DFT results

r2SCAN with HSE06's shift run on amorphous Zn51Ga25Al12In12 oxide (remark: a learned potential made the glass) finished: refractive index at a wavelength of 633 nm = 1.949
r2SCAN with HSE06's shift run on amorphous 64ZrO₂–36PbO (mol%) (remark: a learned potential made the glass) finished: refractive index at a wavelength of 633 nm = 2.262
r2SCAN with HSE06's shift run on amorphous B₇₂Si₂₀C₈ (2.234 g/cc) (remark: a learned potential made the glass; this method failed a lab check: refractive index) finished: refractive index at a wavelength of 633 nm = 3.300
r2SCAN with HSE06's shift run on amorphous 85.1ZnO–14.9In₂O₃ (mol%) (remark: a learned potential made the glass) finished: refractive index at a wavelength of 633 nm = 2.146
r2SCAN with HSE06's shift run on amorphous Zn50Ge26Sn24 oxide (remark: a learned potential made the glass) finished: refractive index at a wavelength of 633 nm = 1.946
r2SCAN with HSE06's shift run on amorphous Si₄₂C₄₀H₁₈ (2.102 g/cc) (remark: a learned potential made the glass; this method failed a lab check: refractive index) finished: refractive index at a wavelength of 633 nm = 2.463
r2SCAN with HSE06's shift run on amorphous In48Zn26Zr26 oxide (remark: a learned potential made the glass) finished: refractive index at a wavelength of 633 nm = 2.099
r2SCAN with HSE06's shift run on amorphous In73Ga10Zn9Sn8 oxide (remark: a learned potential made the glass) finished: refractive index at a wavelength of 633 nm = 2.124
r2SCAN with HSE06's shift run on amorphous 58.3ZnO–19Ga₂O₃–22.6SnO₂ (mol%) (remark: a learned potential made the glass) finished: refractive index at a wavelength of 633 nm = 2.001
r2SCAN with HSE06's shift run on amorphous Sn64Si22Zn8In6 oxide (remark: a learned potential made the glass) finished: refractive index at a wavelength of 633 nm = 1.937
r2SCAN with HSE06's shift run on amorphous Zn28Sn27Ga24In21 oxide (remark: a learned potential made the glass) finished: refractive index at a wavelength of 633 nm = 2.036
r2SCAN with HSE06's shift run on amorphous In63Sn37 oxide (remark: a learned potential made the glass) finished: refractive index at a wavelength of 633 nm = 2.124
r2SCAN with HSE06's shift run on amorphous Sn55In45 oxide (remark: a learned potential made the glass) finished: refractive index at a wavelength of 633 nm = 2.110